Simulation summary

rVV10 gives Pt₃S₂Se₂Te₂ (P3m1, No. 156) a minimum optical phonon frequency ω_min at the Γ point (imaginary modes negative) of 28.01 cm⁻¹.
r²SCAN+rVV10 predicts that a random mixed crystal of ZnGe₀.₇₅Sn₀.₂₅As₂ (I4̄2d, No. 122) has a formation energy of -0.2 eV per atom.
r2SCAN gives a (101) slab of BiZr₂O₂ (I4/mmm, No. 139) (a half-occupied layer of Bi termination above O) a tensile surface stress τ averaged over in-plane directions of 2.1 N/m.
r2SCAN predicts that Sr4PaNp3N8 (R-3m) has a number of electrons in occupied 5f states per Np atom of 3.9, an occupied Np 5f band centre relative to E_F of -1.04 eV, a number of electrons in occupied 2p states per N atom of 4.1 and an occupied N 2p band centre relative to E_F of -2.94 eV.
r2SCAN gives Sr2Ir2InSn3 (Cm) a DOS(E_F) of 0.44 per eV per atom.
r2SCAN gives Sc₆HfAl (P4/mmm, No. 123) a number of electrons in occupied 3d states per Sc atom of 1.8, an occupied Sc 3d band centre relative to E_F of -1.01 eV, a number of electrons in occupied 5d states per Hf atom of 3.2, an occupied Hf 5d band centre relative to E_F of -0.98 eV, a number of electrons in occupied 3p states per Al atom of 2.8 and an occupied Al 3p band centre relative to E_F of -1.84 eV.
HSE06+D3 gives C₃H₈ClNO₄ (P2₁/c, No. 14) (P = 1 GPa) a calculated energy band gap of 8.3 eV.
r2SCAN gives BiInO₃ (Pcca, No. 54) a convex hull distance ΔE_hull of 70 meV/atom, an E_coh per atom of 4.14 eV per atom, a mass density of 7.91 g/cc and a ΔE_f with SOC of -1.405 eV per atom.
WC predicts that Pt₃Ag₅ (Cmmm, No. 65) has a calculated energy band gap of 0.0 eV.
r²SCAN+rVV10 predicts that BaCa₂Te₃ (P3̄m1, No. 164) (absolute temperature 300 K) has a median mean free path Λ of thermal energy carriers of 25 nm, a median group velocity v_g of the heat carriers of 1.7 km s⁻¹ and a median phonon lifetime (heat-carrying modes) of 14 ps.
HSE06 predicts that a (210) slab of rock-salt ZnO (Fm3̄m, No. 225) (a half-occupied layer of ZnO termination above ZnO, from the bulk band edges) has a conduction band minimum below the vacuum level of 3.3 eV. As measured, ZnO (P63mc) has a surface electron affinity of 4.17 eV.
r²SCAN+rVV10 predicts that a-La₀.₅₁Al₀.₃₄Zr₀.₁₅O₁.₂₂N₀.₂₃ (remark: a learned potential made the glass) has a c_v (harmonic, 100 K) of 0.180 J/(g K), a c_v (harmonic, 150 K) of 0.263 J/(g K), a c_v (harmonic, 200 K) of 0.325 J/(g K), a c_v (harmonic, 250 K) of 0.371 J/(g K), a c_v (harmonic, 300 K) of 0.404 J/(g K) and a c_v (harmonic, 400 K) of 0.448 J/(g K).
r²SCAN+U gives Li3Cr2O5 (P-1) a formation energy of -2.3 eV per atom.
r2SCAN predicts that CaNi₄Sb₂ (I4/mcm, No. 140) has a formation energy of -0.4 eV per atom.
HSE06 gives CoGa2S4 (I-4) a calculated smallest valence-to-conduction band separation at the same k-point of 3.34 eV, a mass density of 3.66 g/cc and a signed distance to the hull of all other phases (positive above) of -28 meV/atom.
r2SCAN predicts that the (100) surface of Sm2Pd2In (P4/mbm) has an E_vac − E_F of 3.8 eV.
r²SCAN+rVV10 gives InSn₂Bi (R3m, No. 160) a reflectance at a wavelength of 450 nm of 75 %, a reflectance at a wavelength of 550 nm of 77 %, a reflectance at a wavelength of 633 nm of 77 % and a reflectance at a wavelength of 650 nm of 77 %.
r2SCAN gives TaCo2B3 (Pnma) a spontaneous magnetization of 0.38 T and a P(E_F) of -8 %.
r2SCAN gives MoFeP2 (P63/mmc) an antiferromagnetic transition temperature of 368 K, a MFA critical temperature T_c of 580 K and an energy width of the spin-wave spectrum of 323 meV.
r2SCAN gives ZrHg₂In (P4/mmm, No. 123) an electronic density of states N(E_F) with SO coupling of 0.35 per eV per atom.
r²SCAN + SOC gives ReP3 (Pnma) (remark: The undoped crystal's own electrons and holes change the coefficient by 10 μV/K or more up to 10¹⁸ per cm³ at 300 K, up to 10²⁰ at 600 K and up to 10²⁰ at 900 K, and the second set's often at heavier doping and lower temperature too. Those values, of which some even have their sign reversed, hang on the gap, and on giving electrons and holes the same relaxation time. r2SCAN usually makes a gap too narrow) an intrinsic Seebeck coefficient at 300 K with DOS scattering of 162 μV K⁻¹, an intrinsic Seebeck coefficient at 600 K with DOS scattering of 82 μV K⁻¹ and an intrinsic Seebeck coefficient at 900 K with DOS scattering of 51 μV K⁻¹.
r2SCAN gives ErNiBC (P4/nmm) an unscreened Drude plasma frequency ħω_p of 3.53 eV, a position of the lowest plasmon resonance of 18.53 eV, a solar absorptance of an opaque sample of 50 %, a VLT (10 nm film) of 27 %, an energy width ΔE of the hyperbolic window of 0.00 eV and an average imaginary part of the interband relative permittivity (800–2500 nm) of 19.
r²SCAN+rVV10 gives TeSe₃O (P1, No. 1) a number of electrons in occupied 2p states per O atom of 4.9 and a barycentre of the filled part of the O 2p band referenced to the valence band edge E_v of -3.58 eV.
r²SCAN+rVV10 gives C₄H₄ClCuN₂S (P1̄, No. 2) an energy separation ΔE to the next valence band of 0.00 eV.